First-principles data

HSE06 predicts that a C vacancy defect (v$_{\mathrm{C}}$) in 27R-CSi (Wyckoff position 3a (0, 0, 0.25)) has a (2+/1+) CTL above the VBM of 1.70 eV, a (2+/1+) CTL below the CBM of 1.22 eV, a (1+/0) CTL below the CBM of 1.03 eV, a (0/1-) CTL above the VBM of 2.83 eV, a (0/1-) CTL below the CBM of 0.09 eV and a (1-/2-) CTL above the VBM of 2.86 eV. r²SCAN+rVV10 with HSE06 band edges predicts that a Ge vacancy defect (v$_{\mathrm{Ge}}$) in As$_{3}$Ge$_{3}$Rb [No. 62] (4c site (0.41, 0.25, 0.74)) (remark: further charges may be stable) has a (1+/0) CTL above the VBM of 0.16 eV, a (1+/0) CTL below the CBM of 1.06 eV, a (0/1-) CTL above the VBM of 0.63 eV, a (0/1-) CTL below the CBM of 0.59 eV, a (1-/2-) CTL above the VBM of 0.77 eV and a (1-/2-) CTL below the CBM of 0.46 eV. HSE06 predicts that N on O's site next to interstitial Li in monoclinic HfO2 [P21/c] (remark: N_O–Li_i(+5) may not be converged) has a (5+/3+) CTL above the VBM of 1.32 eV and a (5+/3+) CTL below the CBM of 4.37 eV. HSE06 gives a C interstitial (C$_{\mathrm{i}}$) in amorphous Y$_{40}$O$_{60}$ (site-averaged) (remark: this method failed its lab check; a learned potential made the glass) a (4+/3+) CTL above the VBM of 3.45 eV, a (4+/3+) CTL below the CBM of 1.70 eV, a (3+/2+) CTL above the VBM of 1.88 eV, a (3+/2+) CTL below the CBM of 3.28 eV, a (2+/1+) CTL above the VBM of 3.75 eV and a (2+/1+) CTL below the CBM of 1.40 eV. r²SCAN with HSE06 band edges predicts that Sr vacancy in Ruddlesden-Popper Sr2SnO4 [I4/mmm] has a (1-/2-) CTL above the VBM of 1.47 eV and a (1-/2-) CTL below the CBM of 3.04 eV. r²SCAN with HSE06 band edges gives antimony-site europium in CuNiSbS3 [P2_12_12_1] a (0/1-) CTL above the VBM of 0.81 eV and a (0/1-) CTL below the CBM of 0.61 eV. r²SCAN with HSE06 band edges gives a S vacancy defect (v$_{\mathrm{S}}$) in YMgInS$_{4}$ (yttrium magnesium indium sulfide) [No. 74] (site multiplicity 8, Wyckoff letter h, frac. coords 0 0.02 0.25) (remark: further charges may be stable) a (2+/0) CTL above the VBM of 1.47 eV and a (2+/0) CTL below the CBM of 0.25 eV. HSE06 gives Bi vacancy in Bi2Mo3O12 [P21/c] (site 4e at 0.09 0.13 0.42) (remark: further charges may be stable) a (2+/1+) CTL above the VBM of 0.78 eV, a (2+/1+) CTL below the CBM of 2.91 eV, a (1+/3-) CTL above the VBM of 1.23 eV and a (1+/3-) CTL below the CBM of 2.45 eV. r²SCAN with HSE06 band edges predicts that Cr substituting for In (Cr$_{\mathrm{In}}$) in corundum-type In$_{2}$O$_{3}$ [No. 167] has a (3+/2+) CTL above the VBM of 0.95 eV, a (3+/2+) CTL below the CBM of 1.79 eV, a (2+/1+) CTL above the VBM of 1.30 eV, a (2+/1+) CTL below the CBM of 1.44 eV, a (1+/0) CTL above the VBM of 1.87 eV and a (1+/0) CTL below the CBM of 0.86 eV. HSE06 gives the H self-interstitial (H$_{\mathrm{i}}$) in Rb$_{4}$Mg$_{3}$H$_{10}$ (rubidium magnesium hydride) [No. 64] a (1+/1-) CTL above the VBM of 2.71 eV and a (1+/1-) CTL below the CBM of 1.75 eV. r²SCAN+rVV10 with HSE06 band edges gives Li substituting for Mg (Li$_{\mathrm{Mg}}$) in AsK$_{2}$Mg$_{2}$P [No. 99] (remark: further charges may be stable) a (0/1-) CTL above the VBM of 0.25 eV and a (0/1-) CTL below the CBM of 2.02 eV. r²SCAN with HSE06 band edges gives antisite Nb on the Pd sublattice (Nb$_{\mathrm{Pd}}$) in Nb$_{2}$Pd$_{3}$Se$_{8}$ (niobium palladium selenide) [No. 55] (at (x, y, z) = (0.14, 0.28, 0), Wyckoff 4g) a (2+/1+) CTL above the VBM of 0.08 eV, a (2+/1+) CTL below the CBM of 0.93 eV, a (1+/0) CTL above the VBM of 0.91 eV and a (1+/0) CTL below the CBM of 0.10 eV. r²SCAN with HSE06 band edges gives an O vacancy defect (v$_{\mathrm{O}}$) in tetragonal perovskite BaO$_{3}$Ti (1b position, fractional coordinates 0.5, 0.5, 0.04) (remark: further charges may be stable; By its imaginary polar vibration the perfect crystal would distort at 0 K, and these numbers are for the undistorted form) a (2+/1+) CTL above the VBM of 3.11 eV and a (2+/1+) CTL below the CBM of 0.20 eV. DD-RSH-CAM predicts that a H interstitial (H$_{\mathrm{i}}$) in antiperovskite ClNa$_{3}$O has a (1+/1-) CTL above the VBM of 5.05 eV and a (1+/1-) CTL below the CBM of 0.93 eV. r²SCAN with HSE06 band edges gives C substituting for Ga (C$_{\mathrm{Ga}}$) in GaAs (gallium arsenide) a (1+/0) CTL above the VBM of 0.86 eV, a (1+/0) CTL below the CBM of 0.49 eV, a (0/1-) CTL above the VBM of 1.20 eV and a (0/1-) CTL below the CBM of 0.16 eV. Experiment gives GaAs (F-43m) a defect level below the conduction band of 0.0059 eV (for C, donor), a defect level below the conduction band of 5.937 meV, or 0.005937 eV (for C, donor, Ga site) and a defect level above the valence band of 0.027 eV (for C, acceptor). Experiment gives GaAs (cubic, F-43m) a defect level above the valence band of 26 meV (for C, 298 K, acceptor). r²SCAN with HSE06 band edges predicts that Cr on Mg's site in Cu2MgO4 [I41/a] (remark: further charges may be stable) has a (2+/1+) CTL above the VBM of 1.71 eV and a (2+/1+) CTL below the CBM of 0.41 eV. HSE06 gives F on N's site in amorphous AlN (mean over sites) (remark: this method failed its lab check in oxides; a learned potential made the glass; the carrier often lies away from the defect) a (2+/1+) CTL above the VBM of 2.48 eV, a (2+/1+) CTL below the CBM of 1.04 eV, a (1+/0) CTL above the VBM of 2.18 eV and a (1+/0) CTL below the CBM of 1.33 eV. r²SCAN+rVV10 with HSE06 band edges gives Nb substituting for Mo (Nb$_{\mathrm{Mo}}$) in MoS$_{2}$ (molybdenum sulfide) [No. 194] (remark: further charges may be stable; The perfect crystal gains by a distortion that a defect or a carrier set off in another calculation, so it is probably unstable at 0 K, and these numbers are for the undistorted form) a (0/1-) CTL above the VBM of 0.44 eV and a (0/1-) CTL below the CBM of 1.30 eV. r2SCAN predicts that a B–F defect pair (B$_{\mathrm{Ga}}$–F$_{\mathrm{i}}$) in GaN (gallium nitride) (remark: B_Ga–F_i can rearrange into a lower defect) has a (0/1-) CTL above the VBM of 1.33 eV. r²SCAN with HSE06 band edges predicts that a H interstitial (H$_{\mathrm{i}}$) in AsMg$_{2}$N$_{3}$ [No. 36] has a (1+/1-) CTL above the VBM of 3.14 eV and a (1+/1-) CTL below the CBM of 0.96 eV. HSE06 predicts that Zr substituting for Y (Zr$_{\mathrm{Y}}$) in CuOSeY [No. 129] has a (1+/0) CTL above the VBM of 1.99 eV, a (1+/0) CTL below the CBM of 0.44 eV, a (0/1-) CTL above the VBM of 2.02 eV and a (0/1-) CTL below the CBM of 0.41 eV. HSE06 gives N on O's site in Lu2Ti4O11 [C2/c] (site 4e at 0 0.68 0.25) (remark: further charges may be stable) a (3+/2+) CTL above the VBM of 1.49 eV, a (3+/2+) CTL below the CBM of 3.32 eV, a (2+/1+) CTL above the VBM of 1.87 eV, a (2+/1+) CTL below the CBM of 2.94 eV, a (1+/1-) CTL above the VBM of 1.88 eV and a (1+/1-) CTL below the CBM of 2.92 eV. HSE06 gives I substituting for Te (I$_{\mathrm{Te}}$) in B8 MgTe a (1+/0) CTL above the VBM of 1.50 eV and a (1+/0) CTL below the CBM of 0.01 eV. r²SCAN with HSE06 band edges gives a Ta interstitial (Ta$_{\mathrm{i}}$) in alpha-N$_{4}$Si$_{3}$ (remark: further charges may be stable) a (1+/1-) CTL above the VBM of 4.70 eV, a (1+/1-) CTL below the CBM of 1.43 eV, a (1-/3-) CTL above the VBM of 5.53 eV and a (1-/3-) CTL below the CBM of 0.60 eV. DD-RSH-CAM predicts that Nb substituting for Zr (Nb$_{\mathrm{Zr}}$) in Ba$_{4}$Zr$_{3}$O$_{10}$ (barium zirconium oxide) [No. 139] (Wyckoff position 2a (0, 0, 0)) (remark: further charges may be stable) has a (1+/0) CTL above the VBM of 4.51 eV, a (1+/0) CTL below the CBM of 1.39 eV, a (0/1-) CTL above the VBM of 5.16 eV, a (0/1-) CTL below the CBM of 0.74 eV, a (1-/2-) CTL above the VBM of 5.61 eV and a (1-/2-) CTL below the CBM of 0.29 eV. HSE06 predicts that a S vacancy defect (v$_{\mathrm{S}}$) in Ag$_{2}$GeMgS$_{4}$ [No. 82] (remark: further charges may be stable) has a (2+/0) CTL above the VBM of 0.76 eV and a (2+/0) CTL below the CBM of 1.67 eV. r²SCAN with HSE06 band edges gives an O vacancy defect (v$_{\mathrm{O}}$) in sillenite Bi$_{12}$GeO$_{20}$ (8c site (0.1, 0.1, 0.1)) (remark: further charges may be stable) a (2+/0) CTL above the VBM of 2.35 eV and a (2+/0) CTL below the CBM of 1.27 eV. PBE0 gives an O vacancy defect (v$_{\mathrm{O}}$) in beta-Ga$_{2}$O$_{3}$ [No. 12] a (2+/0) CTL above the VBM of 3.14 eV. HSE06 predicts that Mg substituting for Li (Mg$_{\mathrm{Li}}$) in Li$_{4}$O$_{5}$Se [No. 15] (Wyckoff position 8f (0.2, 0.34, 0.15)) (remark: further charges may be stable) has a (1+/1-) CTL above the VBM of 3.60 eV and a (1+/1-) CTL below the CBM of 1.21 eV. HSE06 gives N substituting for O (N$_{\mathrm{O}}$) in α-BLi$_{3}$O$_{3}$ (4e site (0.14, 0.17, 0.72)) a (0/1-) CTL above the VBM of 3.19 eV and a (0/1-) CTL below the CBM of 4.08 eV. DD-RSH-CAM predicts that Be substituting for B (Be$_{\mathrm{B}}$) in BGa$_{7}$N$_{8}$ [No. 8] has a (0/1-) CTL above the VBM of 0.15 eV and a (0/1-) CTL below the CBM of 3.70 eV. HSE06 gives a Na interstitial (Na$_{\mathrm{i}}$) in amorphous Si$_{33.33}$O$_{66.67}$ (site-averaged) (remark: this method failed its lab check; a learned potential made the glass; HSE06 spreads holes too much in silica) a (1+/0) CTL above the VBM of 6.78 eV and a (1+/0) CTL below the CBM of 0.71 eV.